Simulation summary

Formula	Space group	Functional	Remark	Mixing energy relative to TaCo₂Al and TaRu₂Al in the Fm-3m structure [meV/atom]
cubic Al₄Co₃Ru₅Ta₄	P-43m, cubic	hybrid DFT (HSE06)	doubtful: it includes the strain energy of another functional's geometry	56.14